Calculated properties

Compound  Symmetry  Case  Functional  Remark  Electron effective mass [m0]
Se4I4BrCl3  P1  -  rVV10  doubtful  0.38
ZnLiNaS2  P3m1  +0.75% equibiaxial strain in (0001)  r²SCAN  -  0.23